DFT results

r²SCAN run on Sc7Sn3C2 (Cmmm) finished: interband ε2 (0.5 eV) = 21, interband ε2 (0.75 eV) = 12, interband ε2 (1 eV) = 13, interband ε2 (1.25 eV) = 16, interband ε2 (1.5 eV) = 19, interband ε2 (2 eV) = 18
r²SCAN run on MnZnGa2 (P4/mmm) finished: interband ε2 (3 eV) = 20, interband ε2 (5 eV) = 8.3
r²SCAN run on HfNi3 (R-3m) finished: interband ε2 (0.5 eV) = 9.1, interband ε2 (0.75 eV) = 25, interband ε2 (1 eV) = 28, interband ε2 (1.25 eV) = 41, interband ε2 (1.5 eV) = 37, interband ε2 (2 eV) = 33
r²SCAN run on Hf3Ni4P4 (Immm) finished: interband ε2 (3 eV) = 13, interband ε2 (5 eV) = 9.9
r²SCAN run on Pd2SnTb (Fm-3m) finished: interband ε2 (3 eV) = 8.9, interband ε2 (5 eV) = 11
r²SCAN run on Al8Hf3Mo (R3m) finished: interband ε2 (0.5 eV) = 85, interband ε2 (0.75 eV) = 42, interband ε2 (1 eV) = 34, interband ε2 (1.25 eV) = 29, interband ε2 (1.5 eV) = 24, interband ε2 (2 eV) = 27
r²SCAN run on AlCu6Sr (Immm) finished: interband ε2 (3 eV) = 5.7, interband ε2 (5 eV) = 4.5
r2SCAN+rVV10 run on In4Se (I4/m) finished: interband ε2 (0.5 eV) = 65, interband ε2 (0.75 eV) = 58, interband ε2 (1 eV) = 48, interband ε2 (1.25 eV) = 35, interband ε2 (1.5 eV) = 34, interband ε2 (2 eV) = 31
r2SCAN+rVV10 run on La5BiSe4 (Immm) finished: interband ε2 (3 eV) = 4.4, interband ε2 (5 eV) = 7.4